1. hexagonal Sc3Zr2Bi3(10-10) surface (P63/mcm): r2SCAN (remark: on the Sc side of (10−10), C next to Zr, H to Sc and Zr) r²SCAN barrier height Eb for dissociative chemisorption of gaseous CH4 0.30 eV, r2SCAN E_act for CH4_ads dissociation 0.44 eV, r2SCAN transition-state energy for CH4 dissociation 0.30 eV, r2SCAN energy of CH4 fragments coadsorbed on neighboring sites -0.57 eV
2. hexagonal TaWGe(11-21) surface (P-62m): r2SCAN (remark: on the WGe side of (11−21), with the saddle 0.01 eV below the gas) r²SCAN barrier height Eb for dissociative chemisorption of gaseous CH4 0.00 eV